r2SCAN run on triclinic Cu2 O4 P1 [P-1, triclinic] finished: constant-volume heat capacity (Cv, 50 K) = 28.0 J/(mol K), constant-volume heat capacity (Cv, 100 K) = 59.5 J/(mol K), constant-volume heat capacity (Cv, 200 K) = 98.7 J/(mol K), constant-volume heat capacity (Cv, 298 K) = 122.5 J/(mol K), constant-volume heat capacity (Cv, 600 K) = 154.7 J/(mol K), constant-volume heat capacity (Cv, 1000 K) = 166.6 J/(mol K)
r2SCAN run on SrGeV2O8 [C2/c] finished: phonon entropy at 50 K = 16 J/(mol K), phonon entropy at 100 K = 58 J/(mol K), phonon entropy at 200 K = 149 J/(mol K), phonon entropy at 298 K = 226 J/(mol K), phonon entropy at 600 K = 397 J/(mol K), phonon entropy at 1000 K = 541 J/(mol K)
r2SCAN+rVV10 run on non-crystalline Si₀.₄₁Al₀.₃La₀.₂₉O₀.₉₉₉N₀.₄₇ (remark: a learned potential made the glass) finished: vibrational entropy at 300 K = 2.00 k_B per atom, zero-point energy (ZPE) = 87.4 meV atom⁻¹
r2SCAN run on Pr6Fe13Bi [I4/mcm] finished: energy above the convex hull = 28 meV atom⁻¹, D(EF) = 0.69 per eV per atom, bare Sommerfeld coefficient = 32.4 mJ/(mol K²), density ρ = 7.40 g cm⁻³, total mag. moment w/o 4f contribution = 0.00 μB per formula unit
r2SCAN run on rhombohedral gallium chromium titanium selenide (GaCr₃TiSe₈) [R3m, rhombohedral] finished: constant-volume heat capacity (Cv, 50 K) = 83 J/(mol K), constant-volume heat capacity (Cv, 100 K) = 195 J/(mol K), constant-volume heat capacity (Cv, 200 K) = 280 J/(mol K), constant-volume heat capacity (Cv, 298 K) = 303 J/(mol K), constant-volume heat capacity (Cv, 600 K) = 318 J/(mol K), constant-volume heat capacity (Cv, 1000 K) = 322 J/(mol K)
r2SCAN run on cubic gold bismuth antimonide (Au₄BiSb₃) [Pm-3m, cubic] finished: energy above the convex hull = 38 meV atom⁻¹, cohesion energy = 2.95 eV atom⁻¹, D(EF) = 0.49 per eV per atom, bare Sommerfeld coefficient = 9.28 mJ/(mol K²), density ρ = 11.9 g cm⁻³, SOC-corrected formation energy = 0.017 eV atom⁻¹
r2SCAN run on orthorhombic intermetallic Ba₃Zn₂Ga₉ [Immm, orthorhombic] finished: energy above the convex hull = 127 meV atom⁻¹, cohesion energy = 2.83 eV atom⁻¹, D(EF) = 0.39 per eV per atom, bare Sommerfeld coefficient = 12.7 mJ/(mol K²), density ρ = 6.11 g cm⁻³
r2SCAN run on hexagonal terbium cobalt iodide (Tb₂Co₂I) [P6₃/mmc, hexagonal] finished: energy above the convex hull = 0.0 meV atom⁻¹, D(EF) = 0.44 per eV per atom, bare Sommerfeld coefficient = 5.15 mJ/(mol K²), density ρ = 7.99 g cm⁻³, total mag. moment w/o 4f contribution = 2.75 μB per formula unit, SOC-corrected formation energy = -0.618 eV atom⁻¹
PBEsol+DMFT run on tetragonal intermetallic Hf₄Ru₅Zn [P4/mmm, tetragonal], at 5 GPa finished: electronic specific heat coefficient Cel/T = 9.37 mJ/(mol K²)
PBEsol+DMFT run on ScIrCoGe [F-43m], at 15 GPa finished: electronic specific heat coefficient Cel/T = 25.584 mJ/(mol K²)
r2SCAN+rVV10 run on AuSn4Te2Se [P2/m] finished: energy above the convex hull = 52 meV atom⁻¹, cohesion energy = 3.42 eV atom⁻¹, D(EF) = 0.31 per eV per atom, bare Sommerfeld coefficient = 5.84 mJ/(mol K²), density ρ = 7.65 g cm⁻³, SOC-corrected formation energy = -0.237 eV atom⁻¹
r2SCAN run on tetragonal strontium manganese cobalt phosphide (SrMnCoP₂) [I-4m2, tetragonal] finished: energy above the convex hull = 62 meV atom⁻¹, cohesion energy = 4.16 eV atom⁻¹, D(EF) = 0.33 per eV per atom, bare Sommerfeld coefficient = 3.90 mJ/(mol K²), density ρ = 4.93 g cm⁻³